Simulation summary

PBE0 predicts that ordered BiSbSe0.5Te2.5 (P1) has a computed band gap of 0.98 eV. HSE06 gives BaLiSb (P-6m2) a computed band gap of 1.29 eV.